DFT results

Mg1 Ni2 O5 (space group Cmcm) by r2SCAN+U → magnetization M 0.00 μB/atom
Cl3 I1 Nb1 (space group Immm) by r2SCAN+rVV10 → magnetization M 0.00 μB/atom